Simulation summary

Formula, Symmetry, Functional, Volume of the unit cell (16 atoms) [Å³], Volume per atom [Å³]
ordered Mg₀.₅Zn₀.₅O, Pmmn, LDA, 150.2, 9.386